Calculated properties

crystal & space group & case & theory & Δn(1064 nm) & minimum phase-matchable second-harmonic wavelength λSH [nm] \\
\hline
RbKAgPS4 & I-4, tetragonal & wavelength: 1064 & crystal optics for second-harmonic generation (r2SCAN's bands, shifted to HSE06's gap) & 0.074 & 536 \\
LaGaTeO6 & P312 & wavelength: 1064 & crystal optics for second-harmonic generation (r2SCAN's bands, shifted to HSE06's gap) & 0.038 & 436 \\
Ca2BeSi3N6 & P1, triclinic & wavelength: 1064 & crystal optics for second-harmonic generation (PBE's bands, shifted to HSE06's gap) & 0.054 & 472 \\
CaAlSiN3 & Cm, monoclinic & wavelength: 1064 & crystal optics for second-harmonic generation (r2SCAN's bands, shifted to HSE06's gap) & 0.036 & 575 \\